Simulation summary

crystal & symmetry & theory & unit cell volume (14 atoms) [Å³] \\
\hline
monoclinic Ca1 P1 Rb1 Se4 & P2_1/m & r²SCAN+rVV10 & 404.9 \\